Calculated properties

Task: estimate the DFT (r2SCAN) result for orthorhombic Mg5 Pd2 Y1 (No. 71).
Answer: absorption of a small sphere in water (400 to 700 nm) 26 μm²/μm³ and absorption of a small sphere in water (700 to 1350 nm) 3.0 μm²/μm³

Task: estimate the DFT (r2SCAN) result for hexagonal Cu1 Ni5 Si3 (No. 193).
Answer: absorption of a small sphere in water (400 to 700 nm) 20 μm²/μm³ and absorption of a small sphere in water (700 to 1350 nm) 7.6 μm²/μm³

Q: What does DFT (r2SCAN) give for AgAu2Sn8 (C2/m)?
A: The absorption of a small sphere in water (400 to 700 nm) is 7.6 μm²/μm³ and the absorption of a small sphere in water (700 to 1350 nm) is 2.0 μm²/μm³.

Task: estimate the DFT (r2SCAN) result for tetragonal Cu1 Hf1 Ru1 Sc1 (No. 99).
Answer: absorption of a small sphere in water (400 to 700 nm) 16 μm²/μm³ and absorption of a small sphere in water (700 to 1350 nm) 6.3 μm²/μm³

Task: estimate the DFT (r2SCAN) result for tetragonal Ba1 Ca1 Cu1 Sr2 (No. 123).
Answer: absorption of a small sphere in water (400 to 700 nm) 50 μm²/μm³ and absorption of a small sphere in water (700 to 1350 nm) 8.7 μm²/μm³

Q: What does DFT (r2SCAN) give for monoclinic Au1 La1 Zn11 (No. 12)?
A: The absorption of a small sphere in water (400 to 700 nm) is 11 μm²/μm³ and the absorption of a small sphere in water (700 to 1350 nm) is 3.3 μm²/μm³.

Task: estimate the r2SCAN+rVV10 result for rhombohedral P1 S3 Te4 Y8 (No. 166).
Answer: absorption of a small sphere in water (400 to 700 nm) 24 μm²/μm³ and absorption of a small sphere in water (700 to 1350 nm) 10 μm²/μm³

Task: estimate the DFT (r2SCAN) result for orthorhombic Ru1 Sc3 Zn2 (No. 65).
Answer: absorption of a small sphere in water (400 to 700 nm) 15 μm²/μm³ and absorption of a small sphere in water (700 to 1350 nm) 7.9 μm²/μm³

Task: estimate the DFT (r2SCAN) result for hexagonal Co1 Se2 Ti6 (No. 189).
Answer: absorption of a small sphere in water (400 to 700 nm) 13 μm²/μm³ and absorption of a small sphere in water (700 to 1350 nm) 3.8 μm²/μm³

Task: estimate the DFT (r2SCAN) result for orthorhombic Ni2 Sn1 Tb2 (No. 71).
Answer: absorption of a small sphere in water (400 to 700 nm) 18 μm²/μm³ and absorption of a small sphere in water (700 to 1350 nm) 5.2 μm²/μm³

Q: What does DFT (r2SCAN) give for Mg3Au4Zn (P4/mmm)?
A: The absorption of a small sphere in water (400 to 700 nm) is 8.0 μm²/μm³ and the absorption of a small sphere in water (700 to 1350 nm) is 2.3 μm²/μm³.

Q: What does DFT (r2SCAN) give for rhombohedral La1 N2 Th1 (No. 166)?
A: The absorption of a small sphere in water (400 to 700 nm) is 9.7 μm²/μm³ and the absorption of a small sphere in water (700 to 1350 nm) is 34 μm²/μm³.

Q: What does DFT (r2SCAN) give for hexagonal As1 Ge1 N2 Ti4 (No. 187)?
A: The absorption of a small sphere in water (400 to 700 nm) is 15 μm²/μm³ and the absorption of a small sphere in water (700 to 1350 nm) is 5.3 μm²/μm³.

Q: What does DFT (r2SCAN) give for orthorhombic As2 La1 Pd1 (No. 63)?
A: The absorption of a small sphere in water (400 to 700 nm) is 17 μm²/μm³ and the absorption of a small sphere in water (700 to 1350 nm) is 6.5 μm²/μm³.

Q: What does DFT (r2SCAN) give for orthorhombic In6 Mg2 Sr1 (No. 71)?
A: The absorption of a small sphere in water (400 to 700 nm) is 10 μm²/μm³ and the absorption of a small sphere in water (700 to 1350 nm) is 4.3 μm²/μm³.

Task: estimate the r2SCAN+rVV10 result for monoclinic As2 P1 Sb1 (No. 6).
Answer: absorption of a small sphere in water (400 to 700 nm) 7.7 μm²/μm³ and absorption of a small sphere in water (700 to 1350 nm) 2.0 μm²/μm³